Computed values

| crystal | space group | system | functional | remark | result |
|---|---|---|---|---|---|
| HgTh6Te5 | P4/mmm | - | r2SCAN+rVV10 | - | density 10.91 g/cm^3; energy above the convex hull of competing phases 36 meV atom⁻¹; cohesive energy Ec 5.36 eV atom⁻¹; electronic density of states at the Fermi level N(EF) 0.60 per eV per atom |
| Mg4As2N | I4/mmm | - | PET-OMat-S (machine-learned potential) | - | B0 71 GPa |
| Zr3Rh7Si4 | C2/m | - | r2SCAN | - | bare intraband plasma frequency ħω_p 2.63 eV; lowest principal unscreened plasma frequency 2.25 eV; position of the lowest plasmon resonance 21.46 eV; solar absorptance αs (opaque) 43 %; daylight transmittance of a 10 nm film 19 %; hyperbolic bandwidth 0.00 eV |
| CsTi3O(PO4)(P2O7)2 | Cm | - | r2SCAN | - | me* (⊥ bc) 7.8 m_e; electron effective mass along [001] 16 m_e |
| SiB3 | Imma | at 600 K | r2SCAN | - | size of cubic forces relative to harmonic forces in per cent for classical thermal motion 18; percentage share of four-phonon interactions in the scattering of heat-conducting phonons 8; wave-like tunneling share of κL in percent 4 |
| Ga2AlCrO6 | R3 | - | r2SCAN+U | - | K/μ 1.97; vl 8.50 km s⁻¹; shear-wave speed cs 4.68 km s⁻¹; average speed of sound 5.21 km s⁻¹; Debye temperature (ΘD) 736 K; minimal lattice thermal conductivity (k_min) 2.2 W/mK |
| Ba2In5P5 | Pnma | (001) surface, InP-terminated, with In and P beneath, from the bulk band edges | r2SCAN+rVV10 | - | surface ionization energy 4.3 eV |
| Te2Se | P63mc | +3% uniaxial deformation along [0001] | HSE06+D3 | - | calculated band-gap energy 0.9 eV |
| Ba2AlBiO6 | Fm-3m | - | HSE06 | - | atomic volume 13 Å³/atom |
| ZrRuIr2 | P4/mmm | - | r2SCAN+SOC | - | density of states N(E) averaged over approximately EF ± 0.2 eV 0.993 states/eV per atom |
| NiSb/3C-SiC (110) stack | - | - | r2SCAN | - | areal energy density of the interface 2.09 J m-2 |
| Li2CaThS4 | P2/m | - | r2SCAN shifted to the HSE06 gap | - | refractive index at 589 nm in a direction 43° from the a axis 2.33; refractive index along the b axis at 589 nm 2.42; refractive index n for 589 nm light polarised at 24° to the c axis 2.43 |
| Nb6VAl | Cmmm | - | PBEsol | - | minimum optical phonon frequency ω_min at the Γ point (imaginary modes negative) 99.73 cm⁻¹; dimensionless electron–phonon coupling λel-ph 0.872; electronic MFP λe (T = 300 K) 2.125 nm |
| In3Ga8 | Immm | - | r2SCAN | - | C_abs/V of a small sphere in water (400–700 nm) 6.6 μm²/μm³; C_abs/V of a small sphere in water (700–1350 nm) 2.3 μm²/μm³ |
| Sc5GaSi2 | I4/mcm | - | r2SCAN | - | Si 3p orbital occupancy per atom 3.3; normalized first moment of the occupied Si 3p projected density of states about EF -2.81 eV |
| Pd5Bi2 | C2/m | - | r2SCAN | - | N(EF) including spin-orbit coupling 0.42 per eV per atom |
| AuCr2HS4 | P-6m2 | - | HSE06 | - | calculated band-gap energy 2.2 eV |
| YCuSn2 | P4/nmm | - | r2SCAN | - | CIELAB lightness L* 75; a* coordinate in CIELAB color space 13; colour coordinate b* 2; C* (CIELAB color) 13 |
| C4H12N2NiO6S2 | P21/c | - | HSE06 | - | calculated band-gap energy 5.1 eV |
| ordered Mg0.5Cd1.5Rh2Ge | Cm | - | PBEsol | - | E_f -0.3 eV atom⁻¹ |
| Ta2W3S5Se5 | Cm | neutral S-on-Se antisite (site 1 of 5), 30-atom cell | optB88-vdW | - | density of states N(E) averaged over approximately EF ± 0.4 eV 0.252 states/eV per atom |
| SnGe3Se3Te | Pm | -2.4% biaxial strain in the (001) plane, other dimensions held | r2SCAN+rVV10 | without LO-TO splitting | maximum zone-center phonon frequency (no LO-TO splitting) 225 cm⁻¹ |
| GeSe/PbBi2Te4 van der Waals heterostructure | - | - | r2SCAN+rVV10 | unreliable, as it has next to no gap | interlayer adhesion energy 18.24 meV/Å^2; interlayer separation 3.33 angstrom |
| Y2Pd2Ag | P4/mbm | - | r2SCAN | metallic, and in good metals electrons carry most of the heat | K/μ 3.15; vl 4.09 km s⁻¹; shear-wave speed cs 1.93 km s⁻¹; average speed of sound 2.17 km s⁻¹; Debye temperature (ΘD) 233 K; minimal lattice thermal conductivity (k_min) 0.57 W/mK |